Simulation summary

| crystal | symmetry | method | result |
|---|---|---|---|
| TlCuF6 | R-3 | r2SCAN | cell volume (hexagonal axes) 309.1 Å³; number of atoms in the cell 24 |
| Sr3In3Al | C2/m | r2SCAN+rVV10 | cell volume 892.6 Å³; number of atoms in the cell 28; volume per atom 31.88 Å³ |
| RhAu3Zn4 | P4/mmm | r2SCAN | cell volume (8 atoms) 120.0 Å³ |
| ordered PbS0.5Se0.5 | P4/mmm | LDA | cell volume (4 atoms) 105.6 Å³ |
| SnSiO4 | F-43m | MACE-MPA-0 (machine-learned potential) | cell volume 550.3 Å³; number of formula units Z 4 |
| Cs2HfBr5I | I4mm | PBEsol | cell volume 655.3 Å³; number of formula units Z 2 |
| ZnO | - | SevenNet-l3i5 (machine-learned potential) | cell volume (4 atoms) 49.66 Å³ |
| CdZn4SeS3Te | C2 | r2SCAN | cell volume (40 atoms) 917.0 Å³; volume per atom 22.92 Å³ |
| ZrPdTe4 | P-3m1 | rSCAN | cell volume 174.8 Å³; number of formula units Z 1 |
| NbPt3 | P4/mmm | PET-OMAD-S (machine-learned potential) | cell volume (4 atoms) 61.72 Å³ |
| chalcopyrite AgGaSe2 | I-42d | LDA | cell volume (Z = 4) 377.0 Å³ |
| K3FeSe3 | P21/c | r2SCAN+rVV10 | cell volume (28 atoms) 835.5 Å³ |
| Ti9Re7Ni2 | Cmmm | r2SCAN | cell volume (36 atoms) 527.8 Å³ |
| LiAlF4 | I41md | r2SCAN | cell volume (24 atoms) 226.6 Å³ |
| NiAs-type CrTe | - | r2SCAN | cell volume (4 atoms) 94.79 Å³ |
| Mg2Y3Hf | P4/mmm | r2SCAN | cell volume (6 atoms) 165.3 Å³ |